Q: What does DFT (r2SCAN) give for La3Zn2Al9 [Immm]?
A: The La 5d projected DOS at the Fermi level (states/eV per La atom) is 0.47, the La 4f projected DOS at the Fermi level (states/eV per La atom) is 0.073, the Zn 3d projected DOS at the Fermi level (states/eV per Zn atom) is 0.012 and the Al 3p projected DOS at the Fermi level (states/eV per Al atom) is 0.17.

Task: estimate the r²SCAN+U result for Li2CeNiO4 [I-4m2].
Answer: minimum nickel–oxygen bond distance d_min 2.05 Å, minimum lithium–oxygen bond distance d_min 2.14 Å and minimum cerium–oxygen bond distance d_min 2.20 Å

Task: estimate the DFT (r2SCAN) result for ordered ZrPdCuIn0.5Al0.5 [P-4m2].
Answer: wavelength at the reflectance minimum 420 nm and R_min at the reflectivity dip 37 %

Task: estimate the DFT (r2SCAN) result for a PdCu3/GaP(110) Schottky contact.
Answer: interfacial energy per unit area (γ_int) 0.68 J m⁻²

Task: estimate the r²SCAN+SOC result for the neutral Mg vacancy in MgGa2Al2 [I4/mmm] (periodic cell with 45 atoms).
Answer: N(E) within ~0.4 eV of EF 0.265 states/eV per atom

Q: What does HSE03 give for NiAs-type SnCu?
A: The frequency of the lowest Γ-point optical mode (negative values denote imaginary frequencies) is 100.6 cm^-1.

Q: What does DFT (r2SCAN) give for InZr5S8 [Cm]?
A: The mean Bader effective charge QB of In is 0.72 e, the mean Bader effective charge QB of Zr is 1.91 e and the mean Bader effective charge QB of S is -1.28 e.

Task: estimate the Boltzmann equation in r²SCAN result for MgBe3Te4 [I-42m] (temperature: 300).
Answer: Tr(κL)/3 at room temperature from DFT (r2SCAN) and the Boltzmann transport equation 19.07 W/m-K, κ_lat along the lowest-conductivity axis (T = 300 K, r²SCAN) 18.0 W/m-K, anisotropy factor κ_lat(max)/κ_lat(min) at room temperature from the BTE with the r2SCAN meta-GGA 1.09, mean phonon Γ/ω at room temperature (r2SCAN BTE) 0.61 % and off-diagonal share of the lattice thermal conductivity at room temperature from r2SCAN Boltzmann transport 0.42 %

Q: What does DFT (r2SCAN) give for BaLa2Zn2 [Cmmm]?
A: The N(E) within ~0.2 eV of EF is 1.357 states/eV per atom.

Task: estimate the DFT (r2SCAN) result for ScRhIrZn [F-43m].
Answer: small-sphere absorption in water over the 400–700 nm range 18 μm²/μm³ and small-sphere absorption in water over the 700–1350 nm range 6.3 μm²/μm³

Task: estimate the PET-OMAD-S (machine-learned potential) result for LiAlS2 [P-3m1].
Answer: frequency of the lowest Γ-point optical mode (negative values denote imaginary frequencies) 193.7 cm^-1

Q: What does DFT (r2SCAN) give for the (100) Tm3Al2 surface [P4_2/mnm] (terminated by 2 Al, with Tm beneath)?
A: The work function φ is 3.56 eV.